When La₂PdCuGe₂ (P6̄m2) is calculated with DFT-r2SCAN, the energy above hull is 12 meV/atom, the cohesive energy is 4.81 eV/atom, the states at Fermi level is 0.36 per eV per atom, the unenhanced Sommerfeld coefficient is 5.16 mJ/(mol K²) and the density is 7.23 g/cm³. We ran PBEsol+DMFT on delafossite RhPdO₂ (remark: doubtful: the k-mesh, or the interpolation on it, may be too coarse) and found that its electronic heat capacity coefficient γ is 1.824 mJ/(mol K²).